First-principles data

Calculations on L21 ScNi2Ga with DFT (PBEsol) yield a unit cell volume of 212.0 Å³, a number of formula units Z of 4 and a volume per atom of 13.25 Å³.
Calculations on cubic Laves phase ZrCo2 with rev-vdW-DF2 yield a unit cell volume (24 atoms) of 321.8 Å³.
Calculations on EuCaMgPAs (Cmc21, No. 36) with MACE-MPA-0 (machine-learned potential) yield a unit cell volume of 504.0 Å³ and a number of atoms in the cell of 20.
Calculations on PtSc2S4 (P-1, No. 2) with r2SCAN+rVV10 yield a unit cell volume of 1557 Å³, a number of atoms in the cell of 77 and a volume per atom of 20.22 Å³.
With optB86b-vdW, we obtain for PaNS (Pnma, No. 62) a unit cell volume of 196.6 Å³ and a number of formula units Z of 4.
With HSE06 hybrid DFT, we obtain for half-Heusler ThRhSb a unit cell volume of 296.6 Å³ and a number of atoms in the cell of 12.
With r2SCAN+rVV10, we obtain for Ba8Bi4H2O (I4/mmm, No. 139) a unit cell volume (Z = 2) of 1044 Å³.
With DFT (PBEsol), we obtain for SrCa2Au (P4mm) a unit cell volume of 133.6 Å³ and a number of formula units Z of 1.
Calculations on Y2AuPd3 (P4mm, No. 99) with HSE06 hybrid DFT yield a unit cell volume of 117.8 Å³, a number of atoms in the cell of 6 and a volume per atom of 19.64 Å³.
With DFT (PBEsol), we obtain for BiCoO3 (R3c, No. 161) a unit cell volume (hexagonal axes) of 325.6 Å³ and a number of formula units Z of 6.
With r2SCAN meta-GGA, we obtain for Zn2InSb2 (P-3m1, No. 164) a unit cell volume of 125.1 Å³ and a number of atoms in the cell of 5.
With r2SCAN meta-GGA, we obtain for BaMgSe2 (Cm, No. 8) a unit cell volume (8 atoms) of 220.7 Å³.
With r2SCAN meta-GGA, we obtain for Li2Mg2InGaO6 (C2) a unit cell volume (24 atoms) of 228.4 Å³.
Calculations on CuFeC2O6 (R-3) with r2SCAN+rVV10 yield a unit cell volume (hexagonal axes) of 278.6 Å³ and a number of formula units Z of 3.
Calculations on CdSnHg2TeS3 (I4/mmm, No. 139) with SevenNet-l3i5 (machine-learned potential) yield a unit cell volume of 779.9 Å³, a number of atoms in the cell of 32 and a volume per atom of 24.37 Å³.
Calculations on Ca5Bi6O8Cl12 (Immm, No. 71) with r2SCAN meta-GGA yield a unit cell volume of 1340 Å³ and a number of atoms in the cell of 62.
With DFT (PBEsol), we obtain for In2AlP2As (I4/mmm, No. 139) a unit cell volume of 235.3 Å³ and a number of formula units Z of 2.
Calculations on SnCl2F2 (C2/c, No. 15) with r2SCAN+rVV10 yield a unit cell volume (20 atoms) of 442.2 Å³.
Calculations on Al2SiSe (P-4m2) with r2SCAN+rVV10 yield a unit cell volume (4 atoms) of 93.24 Å³ and a volume per atom of 23.31 Å³.
With HSE06 hybrid DFT, we obtain for Ba2Mo2CO5 (P4/mmm) a unit cell volume of 132.1 Å³ and a number of formula units Z of 1.
Calculations on BaB6O10 (P21, No. 4) with r2SCAN meta-GGA yield a unit cell volume of 287.0 Å³, a number of formula units Z of 2 and a volume per atom of 8.440 Å³.
Calculations on Cd7S2Se5 (R3m, No. 160) with Stillinger-Weber (force field) yield a unit cell volume (hexagonal axes, 42 atoms) of 1128 Å³ and a volume per atom of 26.85 Å³.
With GFN1-xTB (tight binding), we obtain for In2GaAlN4 (Pm, No. 6) a unit cell volume of 119.3 Å³ and a number of formula units Z of 1.
Calculations on Ba5SrTa2N6 (Amm2) with r2SCAN meta-GGA yield a unit cell volume (28 atoms) of 638.9 Å³.
Calculations on Pt3Bi2Te2 (R-3m, No. 166) with r2SCAN+rVV10 yield a unit cell volume (hexagonal axes, Z = 3) of 512.2 Å³.
Calculations on TlHgIF2 (P21/m, No. 11) with r2SCAN+rVV10 yield a unit cell volume of 244.3 Å³, a number of atoms in the cell of 10 and a volume per atom of 24.43 Å³.
With r2SCAN meta-GGA, we obtain for Ni3In2Sn (P6/mmm) a unit cell volume (6 atoms) of 101.8 Å³.
Calculations on CuAlHfSe4 (I-4, No. 82) with r2SCAN meta-GGA yield a unit cell volume (14 atoms) of 352.2 Å³.
With DFT (PBEsol), we obtain for hcp Ta (P63/mmc) a unit cell volume of 36.27 Å³ and a number of atoms in the cell of 2.
Calculations on Tl2AuTaSe4 (C2, No. 5) with vdW-DF-cx yield a unit cell volume (Z = 2) of 442.2 Å³.
Calculations on Ni2VP3 (Pmc21, No. 26) with MACE-MPA-0 (machine-learned potential) yield a unit cell volume (12 atoms) of 144.4 Å³.
With r2SCAN meta-GGA, we obtain for Ba4ZnAl3 (Pmm2, No. 25) a unit cell volume of 295.3 Å³, a number of atoms in the cell of 8 and a volume per atom of 36.91 Å³.